First-principles data

r2SCAN gives Heusler YPd2Sn a r2SCAN superconducting coherence length in the clean limit of 32 nm and a spread of SC gap Δ(k) over the FS, r2SCAN of 52 %.